Computed values

formula; space group; case; method; remark; relative energy vs. the P3m1 ordering with 20% heteroatomic pairs [meV/atom]
Ge2SbInTe5; P3m1; P3m1 order with 30% unlike pairs; PET-OMat-S (machine-learned potential); doubtful: it includes the strain energy of another functional's geometry; -0.998